Computed values

With r2SCAN with HSE06's shift, we obtain for AlSiON glass (38.9 at.% Al, 4.8 at.% Si, 32.6 at.% O and 23.6 at.% N) (remark: a learned potential made the glass) a calculated Tauc gap of 4.478 eV and a refractive index at 633 nm of 1.850.

Calculations on amorphous As29Se38Te33 with r2SCAN with HSE06's shift (remark: a learned potential made the glass; this method failed a lab check: Tauc gap, between like materials) yield a calculated Tauc gap of 1.004 eV.